{"formula": "Cd2Ta2O7", "sg": "Fd-3m", "xc": "MACE-MPA-0 (machine-learned potential)", "volume of the conventional unit cell (Z = 8) [Å³]": 1167}